| crystal | space group | system | method | result |
|---|---|---|---|---|
| NiRh2Se2 | Ibam | - | r²SCAN | interband contribution to ε2 at 3 eV 14; interband contribution to ε2 at 5 eV 5.3 |
| BiNi3O6 | C2 | - | r2SCAN+U+rVV10 | crystal density 6.98 g/cm^3; E_hull (compound itself excluded from the hull) 143 meV per atom |
| SrCd2Sb2 | P-3m1 | - | HSE06 + SOC | Seebeck coefficient S of the undoped material at 300 K -235 uV/K; Seebeck coefficient S of the undoped material at 600 K -173 uV/K; Seebeck coefficient S of the undoped material at 900 K -126 uV/K |
| GdNi2O4 | C2/c | - | r2SCAN+U | average Gd Bader charge 2.19 e; average Ni Bader charge 1.29 e; average O Bader charge -1.19 e |
| Ca3Mg3Zn8 | Immm | - | r²SCAN | ε1 at 633 nm -19; imaginary permittivity ε″ at 633 nm 16 |
| Al2SbAs | P-4m2 | O on Sb's site, in the growth that favours it most | r2SCAN+rVV10 with HSE06 band edges | defect formation energy at the valence band maximum (q = 0) 2.96 eV; defect formation energy at the valence band maximum (q = -1) 3.27 eV |
| LiYSnBi | P4/nmm | - | r²SCAN | formation energy per atom -0.68 eV atom⁻¹ |
| Cu2ZnAlSe4 | I-42m | - | r²SCAN | copper electric field gradient (Vzz) 0.77 ×10²¹ V/m²; η of the EFG at Cu 0.00; Cu quadrupolar coupling constant CQ (absolute value) 4.12 MHz; highest-frequency Cu NQR line 2.06 MHz; zinc electric field gradient (Vzz) 0.49 ×10²¹ V/m²; η of the EFG at Zn 0.00 |
| FeNi2Au | R-3m | +1.5% biaxial strain in the (0001) plane | r²SCAN | near-Fermi-level density of states (DOS, window half-width ≈ 0.2 eV) 0.802 states/eV per atom; average Fermi velocity 3.848 10⁵ m/s; DOS spin polarization near EF -66.21 %; largest single-site spin moment (m_max) 3.134 μ_B |
| Sr3Ga3SbSi2O14 | P321 | at 600 K | r²SCAN | lattice thermal conductivity κL in the a direction 1.1 W/m-K; lattice thermal conductivity along [010] 1.1 W/m-K; κL along c 1.6 W/m-K |
| ordered Hf0.8Ti0.2C | I4/m | (001)-oriented surface, terminated by Hf4TiC5 over Hf4TiC5 | r²SCAN | surface energy γ 1.82 J m-2 |
| CeCoCd | Cmcm | - | r²SCAN | unscreened free-carrier plasma energy ħω_p 3.60 eV; lowest unscreened intraband plasma energy over electric-field directions 1.36 eV; lowest plasmon energy 13.09 eV; opaque-surface solar absorptance α_sol 39 %; visible light transmittance of a 10 nm film 15 %; width of the energy range where the principal components of Re ε differ in sign 0.12 eV |
| Ta2ReS6 | Cm | - | vdW-DF3-opt2 | near-Fermi-level density of states (DOS, window half-width ≈ 0.2 eV) 0.386 states/eV per atom |
| orthorhombic KGdF4 | - | - | r²SCAN | valence band edge splitting ΔEv between spin channels 0.07 eV; opposite-spin CBM relative to the overall CBM 1.76 eV |
| ZrTiNi4Si4 | Cmmm | - | HISS | volume 12.9 Å3/atom |
| Zn2GeSiAs4 | I-4 | at 300 K | r²SCAN | lattice thermal conductivity κL in the a direction 20 W/m-K; lattice thermal conductivity along [010] 20 W/m-K; κL along c 19 W/m-K |
| ScInS3 | Cmc21 | electrons | r2SCAN + SOC | Seebeck coefficient S at T = 600 K and doping concentration 1e+18 cm⁻³ -731 uV/K; Seebeck coefficient S at T = 600 K and doping concentration 1e+19 cm⁻³ -533 uV/K; Seebeck coefficient S at T = 600 K and doping concentration 1e+20 cm⁻³ -336 uV/K; Seebeck coefficient S at T = 600 K and doping concentration 1e+21 cm⁻³ -147 uV/K |
| Ga4BiAs3 | Amm2 | - | r2SCAN+rVV10 | ε1 at 633 nm 17; imaginary permittivity ε″ at 633 nm 10 |
| Y3Pd3Ga | C2/m | - | r²SCAN | average Y Bader charge 1.66 e; average Pd Bader charge -1.52 e; average Ga Bader charge -0.42 e |
| NiRh3Ir3 | P63/m | - | r²SCAN | plasma frequency 3.72 eV; Fermi velocity vF (rms) 2.38 ×10⁵ m/s; product of electrical resistivity ρ and carrier mean free path λ 9.57 ×10⁻¹⁶ Ω m²; smallest intraband plasma frequency 2.83 eV; largest principal plasma frequency 5.06 eV; ρ × λ (best axis) 5.42 ×10⁻¹⁶ Ω m² |
| C4H2ClF6N3O | P-1 | - | HSE | theoretical minimum direct band gap 4.46 eV; theoretical band gap with SOC 4.46 eV |
| LaAu3Si | I4mm | - | r²SCAN | 5d-projected local density of states at the Fermi level per eV per lanthanum atom 0.95; 4f-projected local density of states at the Fermi level per eV per lanthanum atom 0.098; 5d-projected local density of states at the Fermi level per eV per gold atom 0.11; 3p-projected local density of states at the Fermi level per eV per silicon atom 0.46 |
| HfAs2O7 | P21/c | As on Hf's site | r2SCAN with HSE06 band edges | 0–0 transition energy for hole capture starting from charge state -1 3.18 eV; Franck-Condon shift dFC for capture of a hole by a center of charge -1 1.02 eV; average vibrational quantum for hole capture by a center of charge -1 74 meV; classical activation barrier to radiationless hole capture at a centre of charge -1 1.14 eV; peak photon energy emitted if hole capture by the -1 charge state is radiative 2.16 eV; emission FWHM at 300 K for hole capture in charge state -1 0.69 eV |
| CoTeI | P21/m | isolated sheet, 1 layer | r2SCAN+rVV10 | cleaving energy 0.27 J m-2 |